PET-OMat-S+D3(BJ) (machine-learned potential) gives Cu<sub>2</sub>MgSiSe<sub>2</sub>Te<sub>2</sub> (No. 42) a cell volume of 771.9 Å³ and a number of atoms in the cell of 32.

r²SCAN predicts that YAlN<sub>2</sub> (No. 122) has a volume of the conventional unit cell of 204.0 Å³, a number of atoms in the cell of 16 and a volume per atom of 12.75 Å³.

r²SCAN gives KTa9Nb4Bi2 (P4/nmm) a cell volume (Z = 2) of 736.6 Å³.

GGA-PBEsol predicts that YScIrNi (No. 216) has a unit cell volume (Z = 4) of 279.2 Å³ and a volume per atom of 17.45 Å³.

r²SCAN predicts that WMoO6 (Imma) has a unit cell volume of 450.6 Å³, a number of atoms in the cell of 32 and a volume per atom of 14.08 Å³.

GGA-PBEsol predicts that ZrPd<sub>3</sub> (No. 139) has a cell volume of 126.2 Å³, a number of atoms in the cell of 8 and a volume per atom of 15.77 Å³.

r²SCAN gives Na<sub>2</sub>ThAs<sub>2</sub> (No. 164) a conventional cell volume (5 atoms) of 131.9 Å³.

r²SCAN+rVV10 gives RbNaTa<sub>2</sub>O<sub>6</sub> (No. 123) a unit cell volume (10 atoms) of 126.1 Å³.